Calculated properties

Compound; Symmetry; Theory; Remark; Result
Ba2S4Ti; #139; HSE06; -; theoretical E_gap 0.63 eV
CaAgF3; Pnma; r²SCAN; -; "frequency of the highest phonon mode 477 cm-1; highest zone-center longitudinal optical phonon frequency 477 cm-1; DOS-weighted average phonon frequency ω_av 200 cm-1; Debye temperature from the mean lattice vibrational frequency 384 K; max. phononic bandgap width 0 cm-1; zero-point energy (ZPE) 37.2 meV per atom"
F6PbRb2Zn; #225; r2SCAN shifted to the HSE06 gap+SOC; -; "photon energy at which the direct absorption coefficient reaches 10 μm⁻¹ 5.51 eV; direct-transition absorption coefficient α(589 nm) 0.00 per μm; theoretical maximum power conversion efficiency of a 0.5 μm thick solar cell from direct absorption 0.0 %"
OsSb4Si4; #1; PBEsol; doubtful; "average high-frequency dielectric constant 21.03; directionally averaged long-wavelength refractive index 4.586"
As3Ge2PZn2; #5; HSE06+SOC; -; thermopower S (undoped, T = 900 K) -315 μV K⁻¹
Bi2CaO4; #74; HSE06+SOC; -; σ/τ at zero doping and T = 900 K 5.3e-05 ×10¹⁸ per Ω m s
SSnTe2Y4; #74; r2SCAN+rVV10; -; "mean Bader basin volume V_Bader of Y 16.9 Å^3; mean Bader basin volume V_Bader of Sn 40.0 Å^3; mean Bader basin volume V_Bader of Te 40.4 Å^3; mean Bader basin volume V_Bader of S 30.1 Å^3"
cubic YSe(100)/SiO2(110) [I-42d] junction; -; r2SCAN+rVV10; -; minimum interfacial distance 2.04 angstrom
ScSbO4; Cmmm; r²SCAN; -; hole effective mass m_h* harmonically averaged over directions 1.679 m₀
Ba4NSb2; #139; r2SCAN+rVV10; -; density of states at the Fermi level with spin-orbit coupling 0.37 per eV per atom
B2Bi24O39; #1; r²SCAN; -; "Bi 6s orbital occupancy per atom 1.7; normalized first moment of the occupied Bi 6s projected density of states about the VBM -8.39 eV; Bi 6p orbital occupancy per atom 1.4; normalized first moment of the occupied Bi 6p projected density of states about the VBM -3.53 eV; B 2p orbital occupancy per atom 1.0; normalized first moment of the occupied B 2p projected density of states about the VBM -4.44 eV"
AgBa4N; #14; r²SCAN; -; "mean Bader basin volume V_Bader of Ba 46.8 Å^3; mean Bader basin volume V_Bader of Ag 46.9 Å^3; mean Bader basin volume V_Bader of N 23.7 Å^3"